## Pb2DyUS6 (space group R3)
r2SCAN+rVV10 results
net moment without 4f moments: 0.00 μB per formula unit

## T′-phase Sm2CuO4
r2SCAN+U results
net moment without 4f moments: 0.00 μB per formula unit